Calculated properties

compound	space group	system	method	cell volume per atom [Å³ per atom]
CsRbZnH4	#63	-	PET-OMat-S (machine-learned potential)	18.3
CrAs2	C2/m	+1.5% uniaxial strain along [001]	r2SCAN	15.2